TaWGe2Si2 in Cm
functional: DFT (PBEsol)
unit cell volume: 350.6 Å³
number of formula units Z: 4